DFT (PBEsol) run on Cs₂SrOsO₆ [Fm3̄m, no. 225] finished: unit cell volume = 659.7 Å³, number of formula units Z = 4
MACE-MPA-0 (machine-learned potential) run on InTaO₄ [Cmmm, no. 65] finished: volume of the conventional unit cell (12 atoms) = 154.3 Å³, volume per atom = 12.86 Å³
SevenNet-0 (machine-learned potential) run on ReRu3 [P63/mmc] finished: unit cell volume = 113.5 Å³, number of atoms in the cell = 8, volume per atom = 14.18 Å³
DFT (LDA) run on Ge₄SSe₃ [Pm, no. 6] (remark: doubtful: it relaxed to a cell whose proportions differ from the given one's by over 8%) finished: unit cell volume = 172.8 Å³, number of formula units Z = 1
DFT (r2SCAN) run on NaScBr₄ [P2/c, no. 13] finished: cell volume = 359.3 Å³, number of formula units Z = 2
DFT (PBEsol) run on Zr₁₀Ir₃Bi₃O₂ [P6̄2m, no. 189] finished: unit-cell volume (Z = 1) = 330.1 Å³
DFT (PBEsol) run on zinc-blende CdSe [F-43m] finished: cell volume V (Z = 4) = 225.2 Å³
EAM (force field) run on W₂PtPd₃ [Pmm2, no. 25] finished: cell volume = 96.52 Å³, number of atoms in the cell = 6
B3LYP run on cubic spinel ZnGa₂O₄ finished: cell volume V (Z = 8) = 594.7 Å³
r2SCANh run on La2Pt2O7 [Fd-3m] finished: unit cell volume = 1160 Å³, number of atoms in the cell = 88
DFT (r2SCAN) run on RbMnZnAs₂ [Cccm, no. 66] finished: unit cell volume (Z = 4) = 494.0 Å³
MACE-MPA-0 (machine-learned potential) run on IrNi₂Cu [Pmmm, no. 47] finished: volume of the conventional unit cell (Z = 1) = 48.76 Å³, volume per atom = 12.19 Å³
r2SCAN+rVV10 run on C₂₆H₃₄Ag₂N₁₀O₆ [P1̄, no. 2] finished: unit cell volume = 696.5 Å³, number of atoms in the cell = 78, volume per atom = 8.930 Å³
r2SCAN+D3(BJ) run on Ti₂CSi [Pmc2₁, no. 26] finished: unit cell volume = 92.90 Å³, number of formula units Z = 2
r2SCAN+rVV10 run on RbLa₂CuS₆ [Imm2, no. 44] finished: unit-cell volume = 502.0 Å³, number of formula units Z = 2, volume per atom = 25.10 Å³
hybrid DFT (HSE06) run on MnHgS₂ [Pmc2₁, no. 26] (remark: not the ground state) finished: unit cell volume = 193.7 Å³, number of formula units Z = 2, volume per atom = 24.22 Å³
DFT (r2SCAN) run on Ca₂La₂RhPt₂ [C2/m, no. 12] finished: volume of the conventional unit cell = 389.9 Å³, number of atoms in the cell = 14, volume per atom = 27.85 Å³
DFT (PBEsol) run on Ca2NiCu [R3m] finished: unit cell volume (hexagonal axes, Z = 3) = 299.9 Å³
DFT (r2SCAN) run on MgRuO4 [Cmmm] finished: cell volume V (12 atoms) = 128.3 Å³
DFT (r2SCAN) run on Li₃TbBi₂ [P3̄m1, no. 164] finished: cell volume (6 atoms) = 136.3 Å³
DFT (r2SCAN) run on LaHfTi₂Ta₃N₁₀ [Amm2, no. 38] finished: unit cell volume (34 atoms) = 426.0 Å³
DFT (LDA) run on La₆In₂NO [Fm3̄m, no. 225] finished: unit cell volume (Z = 4) = 994.7 Å³
SevenNet-0 (machine-learned potential) run on AgBC₄N₄ [P4̄3m, no. 215] finished: unit cell volume = 195.0 Å³, number of atoms in the cell = 10, volume per atom = 19.50 Å³
hybrid DFT (HSE06) run on PdIn [Pm3̄m, no. 221] finished: conventional cell volume = 34.99 Å³, number of atoms in the cell = 2